DFT results

[PBEsol] Al3GaC2O2 (Fmm2): cell volume V (32 atoms) = 365.8 Å³, volume per atom = 11.43 Å³
[r²SCAN] tetragonal Ge2LaNiZn (I4mm): cell volume V (Z = 2) = 184.8 Å³, volume per atom = 18.48 Å³
[LDA] tetragonal HfN2Ti (I41/amd): cell volume V = 164.1 Å³, number of atoms in the cell = 16, volume per atom = 10.26 Å³
[PBEsol] tetragonal LaPbPd2 (P4/mmm): cell volume V (4 atoms) = 85.88 Å³, volume per atom = 21.47 Å³
[PBE+D4] cubic K3SbTe4 (I-43m): cell volume V (Z = 2) = 599.7 Å³
[PBEsol] orthorhombic C2TiW (Pmm2): cell volume V = 41.64 Å³, number of atoms in the cell = 4
[r²SCAN] orthorhombic Ge2MgPt (Cmcm): cell volume V (Z = 4) = 279.7 Å³, volume per atom = 17.48 Å³
[r²SCAN] tetragonal PSbZn (P41): cell volume V = 599.3 Å³, number of atoms in the cell = 24
[r²SCAN] cubic AuCuMgSc (F-43m): cell volume V = 275.5 Å³, number of formula units Z = 4
[SevenNet-0 (machine-learned potential)] TiSi2-type titanium digermanide: cell volume V (24 atoms) = 387.9 Å³, volume per atom = 16.16 Å³
[PBEsol] Ta2CoIr3 (R-3m): cell volume V (hexagonal axes, 18 atoms) = 266.0 Å³, volume per atom = 14.78 Å³
[r²SCAN] monoclinic InPtSi2 (P21/c): cell volume V (16 atoms) = 292.2 Å³
[WC] triclinic InSn (P-1): cell volume V = 53.52 Å³, number of atoms in the cell = 2
[HSE06] Al2WO6 (P-31m): cell volume V = 83.42 Å³, number of atoms in the cell = 9
[r²SCAN] tetragonal AlBaCu2S4 (I-42m): cell volume V (16 atoms) = 335.9 Å³, volume per atom = 20.99 Å³
[HISS+SOC] cubic MgMn4Sn (F-43m): cell volume V (Z = 4) = 321.4 Å³, volume per atom = 13.39 Å³